DFT results

AlAsO4 [I-4] by a learned potential, harmonic, on a structure that the potential relaxed and DFT didn't → MLIP ratio of the top to the bottom of the first phonon gap (1 if gapless) 1.03, zero-point vibrational energy (ZPVE) from a machine-learning interatomic potential 89.1 meV/atom, MLIP vibrational entropy S_vib at 298 K 103.8 J/(mol K)
tetragonal yttrium iron phosphide YFe4P2 [P4_2/mnm] by r2SCAN → E_above_hull 40 meV/atom, cohesion energy 4.87 eV/atom, N(E_F) 0.49 per eV per atom, bare Sommerfeld coefficient 8.12 mJ/(mol K²), ρ_calc 6.40 g/cm3
trigonal molybdenum vanadium tin selenide Mo2VSnSe8 [P3m1] by PBEsol+DMFT → linear specific heat coefficient γ 24.78 mJ/(mol K²)
cubic OsSi (osmium monosilicide) [P2_13] by a learned potential, quasi-harmonic to first order, at constant pressure, without any electrons' part, on a structure that the potential relaxed and DFT didn't → constant-pressure heat capacity at 300 K from a machine-learning potential 43.2 J/(mol K)
tetragonal intermetallic Mg2ZnGa8 [P4/mmm] by r2SCAN → E_above_hull 91 meV/atom, cohesion energy 2.51 eV/atom, N(E_F) 0.32 per eV per atom, bare Sommerfeld coefficient 8.4 mJ/(mol K²), ρ_calc 5.66 g/cm3
monoclinic intermetallic TaMo10 [C2/m], (110) surface, 4.1 Å thick film by PBEsol+DMFT → linear specific heat coefficient γ 28.90 mJ/(mol K²)
orthorhombic copper mercury oxide Cu2HgO3 [Pmmn] by r2SCAN → E_above_hull 84 meV/atom, cohesion energy 3.36 eV/atom, N(E_F) 0.013 per eV per atom, bare Sommerfeld coefficient 0.18 mJ/(mol K²), ρ_calc 8.32 g/cm3, formation energy per atom including spin-orbit coupling -0.562 eV/atom
hexagonal intermetallic La3NiIr2Zn3 [P-62m] by r2SCAN → E_above_hull 15 meV/atom, cohesion energy 4.47 eV/atom, N(E_F) 0.60 per eV per atom, bare Sommerfeld coefficient 12.78 mJ/(mol K²), ρ_calc 9.51 g/cm3, formation energy per atom including spin-orbit coupling -0.554 eV/atom
orthorhombic cesium gold arsenide Cs4Au3As [Pmm2] by r2SCAN → E_above_hull 58 meV/atom, cohesion energy 2.42 eV/atom, N(E_F) 0.11 per eV per atom, bare Sommerfeld coefficient 2.00 mJ/(mol K²), ρ_calc 6.14 g/cm3, formation energy per atom including spin-orbit coupling -0.415 eV/atom
monoclinic Pd5Sb2Te2 [C2/m] by r2SCAN → E_above_hull 90 meV/atom, cohesion energy 3.67 eV/atom, N(E_F) 0.41 per eV per atom, bare Sommerfeld coefficient 8.82 mJ/(mol K²), ρ_calc 8.83 g/cm3, formation energy per atom including spin-orbit coupling -0.315 eV/atom
cubic La6In2ON [Fm-3m] by r²SCAN+rVV10 → E_above_hull 0.0 meV/atom, cohesion energy 5.19 eV/atom, N(E_F) 0.40 per eV per atom, bare Sommerfeld coefficient 9.4 mJ/(mol K²), ρ_calc 6.89 g/cm3
antiperovskite Sr3SbN [Pm-3m] by r²SCAN+rVV10 → C_V,m at 50 K 52.5 J/(mol K), C_V,m at 100 K 87.0 J/(mol K), C_V,m at 200 K 110.0 J/(mol K), C_V,m at 298 K 117.5 J/(mol K), C_V,m at 600 K 122.5 J/(mol K), C_V,m at 1000 K 124.0 J/(mol K)
tetragonal Zr4Si4SeS3 [I4mm] by r2SCAN → average linear thermal expansion coefficient at 300 K 8.252 ppm/K, macroscopic Grüneisen parameter at 300 K 1.359, C_p at 300 K 268.4 J/(mol K), 298.15 K entropy 289.6 J/(mol K)
orthorhombic Sr4N2S [Cmcm] by r2SCAN → C_V,m at 50 K 50.4 J/(mol K), C_V,m at 100 K 105.0 J/(mol K), C_V,m at 200 K 147.7 J/(mol K), C_V,m at 298 K 161.0 J/(mol K), C_V,m at 600 K 170.8 J/(mol K), C_V,m at 1000 K 173.6 J/(mol K)
NaBaP [P-62m] by r²SCAN+rVV10 → vibrational entropy at 50 K 14.1 J/(mol K), vibrational entropy at 100 K 42.0 J/(mol K), vibrational entropy at 200 K 84.6 J/(mol K), vibrational entropy at 298 K 112.8 J/(mol K), vibrational entropy at 600 K 163.8 J/(mol K), vibrational entropy at 1000 K 201.6 J/(mol K)
tetragonal FrLiPo [P4/nmm] by r²SCAN+rVV10 → C_V,m at 50 K 43.2 J/(mol K), C_V,m at 100 K 57.3 J/(mol K), C_V,m at 200 K 68.7 J/(mol K), C_V,m at 298 K 71.7 J/(mol K), C_V,m at 600 K 74.1 J/(mol K), C_V,m at 1000 K 74.4 J/(mol K)